CaSi2O5 (P-1), at 300 K
functional: r2SCAN
median phonon group velocity (heat-carrying modes, κ_max direction): 4.2 km s⁻¹
median phonon lifetime (heat-carrying modes, κ_max direction): 7.1 ps

Ta2Pt3S8 (Pbam), at 600 K
functional: r2SCAN
median vg (heat carriers, lowest-κ direction): 1.2 km s⁻¹
median relaxation time τ of the heat carriers in the most thermally resistive direction: 47 ps